First-principles data

Crystal, Symmetry, Case, Method, Calculated widest gap near the Fermi level [eV], Calculated gap between filled and empty levels [eV]
AlGaInSb3, "Pm, no. 6", "Ge_Sb (next to 2 Al, 1 Ga and 1 In), 1/12 substitution", HSE06, 0.806, 0.000
fergusonite TaGdO4, "C2/c, no. 15", "Sn_Ta, 1/4 substitution", PBEsol, 3.334, 0.000
GaIn2P3, "Cm, no. 8", "Si_P (site 1 of 6), Si doping level: 5.56%", HSE06, 1.512, 0.000
SnCdNa2Cl6, "R3, no. 146", -, HSE06, 3.693, 3.693